Computed values

| Crystal | Symmetry | Method | Bulk modulus [GPa] |
|---|---|---|---|
| Pt$_4$Mg$_2$Si$_3$ | Cmce | r2SCAN | 167 |